DFT results

Ca2RuPtO6 (C2/m) by LDA (remark: other calculations of this phase find no net moment) -> magnetic moment 1.63 μB/formula unit
hexagonal AgCdZr (P6_3/mmc, hexagonal) by r2SCAN -> total spin moment 0.00 μB/formula unit